Calculated properties

Rb₄La₃YS₈ (R3̄m), 600 K by r²SCAN+rVV10 -> lattice thermal conductivity within one 100 nm grain (a) 1.3 W/(m K), lattice thermal conductivity within one 100 nm grain (b) 1.3 W/(m K), lattice thermal conductivity within one 100 nm grain (c) 0.87 W/(m K)
Na₂CuP₂O₇ (C2/c), 300 K by DFT-r2SCAN -> lattice thermal conductivity within one 100 nm grain (a) 1.4 W/(m K), lattice thermal conductivity within one 100 nm grain (b) 1.2 W/(m K), lattice thermal conductivity within one 100 nm grain (c) 1.6 W/(m K)
Cu₂TiSe₃ (C2/m), 300 K by DFT-r2SCAN -> lattice thermal conductivity within one 100 nm grain (a) 1.2 W/(m K), lattice thermal conductivity within one 100 nm grain (b) 2.0 W/(m K), lattice thermal conductivity within one 100 nm grain (c) 1.1 W/(m K)
TiOBr (titanium oxybromide) (Pmmn), 600 K by r²SCAN+U+rVV10 -> lattice thermal conductivity within one 100 nm grain (a) 3.9 W/(m K), lattice thermal conductivity within one 100 nm grain (b) 6.0 W/(m K), lattice thermal conductivity within one 100 nm grain (c) 0.41 W/(m K)
K₂B₂S₇ (C2/c), 600 K by DFT-r2SCAN -> lattice thermal conductivity within one 100 nm grain (a) 0.71 W/(m K), lattice thermal conductivity within one 100 nm grain (b) 0.40 W/(m K), lattice thermal conductivity within one 100 nm grain (c) 0.51 W/(m K)
Mg₃SeS₂ (Cc), 600 K by DFT-r2SCAN -> lattice thermal conductivity within one 100 nm grain (a) 4.2 W/(m K), lattice thermal conductivity within one 100 nm grain (b) 3.6 W/(m K), lattice thermal conductivity within one 100 nm grain (c) 4.4 W/(m K)
YAsP₄ (P2₁/m), 600 K by DFT-r2SCAN -> lattice thermal conductivity within one 100 nm grain (a) 2.1 W/(m K), lattice thermal conductivity within one 100 nm grain (b) 3.0 W/(m K), lattice thermal conductivity within one 100 nm grain (c) 2.9 W/(m K)
IrAsSe (Pca21), at 300 K by DFT-r2SCAN -> lattice thermal conductivity within one 100 nm grain (a) 11 W/(m K), lattice thermal conductivity within one 100 nm grain (b) 9.9 W/(m K), lattice thermal conductivity within one 100 nm grain (c) 11 W/(m K)
ZnHfN₂ (P3m1), 600 K by DFT-r2SCAN -> lattice thermal conductivity within one 100 nm grain (a) 3.8 W/(m K), lattice thermal conductivity within one 100 nm grain (b) 3.8 W/(m K), lattice thermal conductivity within one 100 nm grain (c) 2.0 W/(m K)
NiRuSe₄ (P2₁/c), 600 K by DFT-r2SCAN -> lattice thermal conductivity within one 100 nm grain (a) 3.7 W/(m K), lattice thermal conductivity within one 100 nm grain (b) 4.3 W/(m K), lattice thermal conductivity within one 100 nm grain (c) 4.3 W/(m K)
Ba2Ni(BO3)2 (C2/m), at 600 K by r²SCAN+U -> lattice thermal conductivity within one 100 nm grain (a) 1.7 W/(m K), lattice thermal conductivity within one 100 nm grain (b) 1.6 W/(m K), lattice thermal conductivity within one 100 nm grain (c) 1.1 W/(m K)
YGaTeO₆ (P3̄1c), 600 K by DFT-r2SCAN -> lattice thermal conductivity within one 100 nm grain (a) 4.3 W/(m K), lattice thermal conductivity within one 100 nm grain (b) 4.3 W/(m K), lattice thermal conductivity within one 100 nm grain (c) 3.4 W/(m K)